DFT results

Within Boltzmann equation in r2SCAN+rVV10, Ga4SnSb2Te [I-42m] is found to have a relative coherence contribution to the lattice thermal conductivity at 300 K (BTE, r2SCAN) of 1.04 %, a max-to-min anisotropy ratio of the phonon thermal conductivity at 300 K from r²SCAN BTE calculations of 1.11, a lowest principal lattice thermal conductivity at 300 K from the phonon Boltzmann equation with r2SCAN force constants of 13.39 W/(m·K), a mean ratio of phonon line width to phonon frequency at 300 K (DFT-BTE, r2SCAN) of 0.74 % and an average κ_L at 300 K (BTE, r2SCAN) of 14.39 W/(m·K).
Within Boltzmann equation in r2SCAN, Al6Ge5 [R-3c] is found to have a relative coherence contribution to the lattice thermal conductivity at 300 K (BTE, r2SCAN) of 4.26 %, a max-to-min anisotropy ratio of the phonon thermal conductivity at 300 K from r²SCAN BTE calculations of 1.13, a lowest principal lattice thermal conductivity at 300 K from the phonon Boltzmann equation with r2SCAN force constants of 6.21 W/(m·K), a mean ratio of phonon line width to phonon frequency at 300 K (DFT-BTE, r2SCAN) of 1.93 % and an isotropic average of the lattice thermal conductivity at 300 K at the r2SCAN level of 6.48 W/(m·K).